iridium monoboride (IrB) (#187) by SOGGA -> cell volume (2 atoms) 21.18 Å³, volume per atom 10.59 Å³
K2NiF4-type calcium orthosilicate (#139) by rigid-ion Morse (force field) -> volume of the unit cell (14 atoms) 154.0 Å³, volume per atom 11.00 Å³
B1 Co1 Mo1 (#62) by r²SCAN -> unit cell volume (12 atoms) 120.7 Å³
Al1 Cs3 O3 (#14) by GGA-PBEsol -> cell volume (Z = 4) 648.0 Å³